| Compound | Symmetry | System | Method | Net magnetic moment [μB per atom] | expt. |
|---|---|---|---|---|---|
| CrRh | Pm-3m | - | SCAN | 1.6 | - |
| Rb8Ta6O19 | I4/m | - | DFT-r2SCAN | 0.0 | - |
| La6InBi | P4/mmm | - | DFT-r2SCAN | 0.2 | - |
| Co2CrIn | Fm-3m | - | DFT-r2SCAN | 0.0 | saturation moment per atom = 0.275 μB (Heusler) |
| BaSrZn | I4mm | - | DFT-r2SCAN | 0.0 | - |
| NiO | R-3m | -1% uniaxial strain along [1-100] | mBEEF | 0.0 | - |
| ordered Hf0.8Zr0.2C | I4/m | - | DFT-r2SCAN | 0.0 | - |
| V2Mn | I4/mmm | - | DFT-r2SCAN | 0.0 | - |